## (210)-oriented LaPtZn surface (Pnma, No. 62)
GGA-PBE results
adsorption energy of H by PBE: -0.30 eV